Computed values

Task: estimate the r2SCAN with HSE06 band edges result for hydrogen in an interstitial position in BaTiO$_3$ (barium titanium oxide) in C222$_1$ (remark: further charges may be stable).
Answer: unpaired electron count at charge +1 0.00 and unpaired electron count at charge 0 1

Task: estimate the r2SCAN with HSE06 band edges result for tungsten substituting for niobium in scheelite LaNbO$_4$.
Answer: unpaired electron count at charge +1 0.00 and unpaired electron count at charge 0 1